{"formula": "hcp Zn", "sg": "P63/mmc", "xc": "Meep, on r²SCAN+rVV10", "ER of the wire-grid polarizer (WGP) at 365 nm [dB]": 32.1, "wire grid polarizer transmission (365 nm) [%]": 85}
{"formula": "CuTmSb2", "sg": "P4/nmm", "xc": "DFT-r2SCAN", "formation energy per atom [eV per atom]": -0.64}